{"formula": "C5H5F3N2O3", "sg": "P21/c", "xc": "r2SCAN+rVV10", "distance between the nearest hydrogen and oxygen atoms [Å]": 0.97, "distance between the nearest hydrogen and nitrogen atoms [Å]": 1.03, "distance between the nearest carbon and hydrogen atoms [Å]": 1.08, "distance between the nearest carbon and oxygen atoms [Å]": 1.23, "distance between the nearest carbon and fluorine atoms [Å]": 1.33, "closest C–C contact distance [Å]": 1.35}
{"formula": "RaFeO2Br", "sg": "Cmcm, orthorhombic", "xc": "r2SCAN+U", "distance between the nearest iron and oxygen atoms [Å]": 1.95, "distance between the nearest iron and bromine atoms [Å]": 2.77, "distance between the nearest radium and oxygen atoms [Å]": 2.77}
{"formula": "Ba3In2Ge2", "sg": "C2/m", "xc": "r²SCAN", "closest Ge–Ge contact distance [Å]": 2.63, "distance between the nearest indium and germanium atoms [Å]": 2.74, "distance between the nearest barium and germanium atoms [Å]": 3.36, "distance between the nearest barium and indium atoms [Å]": 3.52}
{"formula": "K2RaF4", "sg": "I4_1/amd, tetragonal", "xc": "r²SCAN", "distance between the nearest potassium and fluorine atoms [Å]": 2.64, "distance between the nearest radium and fluorine atoms [Å]": 2.70}
{"formula": "K2(ClF4)(HF2)", "sg": "P-1, triclinic", "xc": "r²SCAN", "distance between the nearest hydrogen and fluorine atoms [Å]": 1.14, "distance between the nearest chlorine and fluorine atoms [Å]": 1.81, "distance between the nearest potassium and fluorine atoms [Å]": 2.62}
{"formula": "UAsSe", "sg": "P4/nmm", "xc": "r²SCAN", "closest As–As contact distance [Å]": 2.83, "distance between the nearest uranium and selenium atoms [Å]": 2.97}
{"formula": "Li2Co(CO3)2", "sg": "P2_1/c, monoclinic", "xc": "r2SCAN+U", "distance between the nearest carbon and oxygen atoms [Å]": 1.27, "distance between the nearest lithium and oxygen atoms [Å]": 1.93, "distance between the nearest cobalt and oxygen atoms [Å]": 2.03}
{"formula": "Ba5ScS6", "sg": "C2/m, monoclinic", "xc": "r2SCAN+rVV10", "distance between the nearest scandium and sulfur atoms [Å]": 2.74, "distance between the nearest barium and sulfur atoms [Å]": 3.08}
{"formula": "C6H9NO4", "sg": "P212121", "xc": "r2SCAN+rVV10", "distance between the nearest hydrogen and oxygen atoms [Å]": 0.98, "distance between the nearest hydrogen and nitrogen atoms [Å]": 1.02, "distance between the nearest carbon and hydrogen atoms [Å]": 1.09, "distance between the nearest carbon and oxygen atoms [Å]": 1.24}
{"formula": "Sr4AuSn", "sg": "C2/c", "xc": "r²SCAN", "distance between the nearest strontium and gold atoms [Å]": 3.18, "distance between the nearest strontium and tin atoms [Å]": 3.41}
{"formula": "La2InGa3", "sg": "Fmmm, orthorhombic", "xc": "r²SCAN", "closest Ga–Ga contact distance [Å]": 2.46, "distance between the nearest indium and gallium atoms [Å]": 2.63, "distance between the nearest lanthanum and gallium atoms [Å]": 3.34, "distance between the nearest lanthanum and indium atoms [Å]": 3.41}
{"formula": "CaIrCuSi2", "sg": "I-4m2", "xc": "r²SCAN", "distance between the nearest copper and silicon atoms [Å]": 2.39, "distance between the nearest iridium and silicon atoms [Å]": 2.39, "distance between the nearest calcium and silicon atoms [Å]": 3.12}